First-principles data

According to r2SCAN, amorphous Cu74Ti26 (remark: a learned potential made the glass; some cells are partly ordered; this method failed its lab check) has a total thermal conductivity at 300 K of 5.27 W/(m K), an electronic thermal conductivity at 300 K of 4.47 W/(m K) and a vibrational thermal conductivity at 300 K of 0.80 W/(m K).
At the r2SCAN level, Cu23Mg56P21 metallic glass (remark: a learned potential made the glass; the alloy has partly unmixed; this method failed its lab check) shows a total thermal conductivity at 300 K of 2.47 W/(m K), an electronic thermal conductivity at 300 K of 1.90 W/(m K) and a vibrational thermal conductivity at 300 K of 0.57 W/(m K).